DFT results

| Crystal | Symmetry | Case | Method | Result |
|---|---|---|---|---|
| Pt5Mg | P4/mmm | - | EAM (force field) | incompressibility 166 GPa |
| bridgmanite (magnesium metasilicate) | Pnma | - | r²SCAN | frequency of the strongest IR mode 489 cm^-1; integrated molar absorption coefficient of the strongest IR band 785 km/mol; ΣI_IR 4608 km/mol; highest infrared-active longitudinal optical mode frequency 945 cm^-1 |
| Ag | Pmna | - | a learned potential, harmonic, on a structure that the potential relaxed and DFT didn't | lowest zone-center optical phonon frequency (MLIP, imaginary shown as negative) -11 cm^-1; maximum phonon frequency at Γ from a machine-learned interatomic potential (no NAC) 187 cm^-1; lowest phonon frequency at cell-doubling wavevectors from a machine-learning potential (negative if imaginary) -5 cm^-1; MLIP minimum phonon frequency ω$_{min}$ (negative if imaginary, otherwise 0) -11 cm^-1; maximum phonon frequency (machine-learning potential) 194 cm^-1 |
| La2Tc2O7 | Fd-3m | - | HSE06 | calculated direct band gap 2.92 eV |
| trigonal B4 Hf3 Hg2 | P$\bar{3}$m1 | - | r²SCAN | net spin moment 0.0 μB per atom |
| hexagonal Al1 La3 S7 Zn1 | P6$_3$ | Al$_\text{Zn}$ center | DD-RSH-CAM | (+/0) thermodynamic transition level above the valence band edge 2.69 eV; (+/0) thermodynamic transition level below the conduction band edge 1.00 eV; (0/-) thermodynamic transition level above the valence band edge 2.87 eV; (0/-) thermodynamic transition level below the conduction band edge 0.81 eV |
| Nb4MoGe3 | I4/mcm | - | PET-MAD-S 1.6 (machine-learned potential) | C44 74.03 GPa; Poisson's ratio (Hill) 0.271; polycrystalline longitudinal sound velocity 5.858 km s⁻¹; polycrystalline transverse sound velocity 3.285 km s⁻¹; θ$_D$^el 428.9 K |
| orthorhombic Hf1 Pb2 S4 | Pbam | - | HSE06 | calculated bandgap 1.8 eV |
| Mg3Si6P8 | P4332 | - | r²SCAN | incompressibility 56 GPa |
| cation-ordered rocksalt lithium orthoniobate | - | - | r²SCAN | phonon cut-off frequency ν$_{max}$ 835 cm^-1; highest zone-center longitudinal optical phonon frequency 830 cm^-1; ⟨ω$_{ph}$⟩ 381 cm^-1; Debye temperature θ$_D$ from the average phonon frequency 731 K; largest phonon DOS gap 66 cm^-1; ZPE 70.9 meV per atom |
| orthorhombic In4 Mg1 Sc5 | Pmmm | - | r²SCAN | average Bader charge of Sc 1.20 e; average Bader charge of In -1.45 e |
| Pd5SbSe | P4/mmm | - | r²SCAN | shear modulus of elasticity 26.9 GPa; Young's modulus (Y) 75.7 GPa; Poisson's ratio ν 0.41; density 10.3 g/cm³; K 138 GPa; elastic anisotropy index Aᵁ 1.4 |